Computed values

* tetragonal BaGd2PtO5 in #127, calculated at 600 K: r2SCAN cubic anharmonic force as a percentage of the harmonic force at classical thermal displacements 22, 100 × τ_4ph⁻¹/τ_total⁻¹ for heat-carrying modes 16, percentage of lattice thermal conductivity from wave-like tunnelling 33